Computed values

compound; space group; system; functional; total DOS mass md* at T = 300 K [m_0]; effective density of states N_eff at 300 K [×10¹⁹ per cm³]; modeled Seebeck coefficient at a carrier concentration of 1 × 10¹⁸ cm⁻³ and 300 K [μV K⁻¹]; modeled (S²σ)_max at 300 K [μW/(cm K²)]; ion-clamped dielectric constant; εs
Zn4TeSe3; #215; CB electrons; PBEsol on HSE06 bands; 0.14; 0.14; -220; 5.9; 6.60; 9.5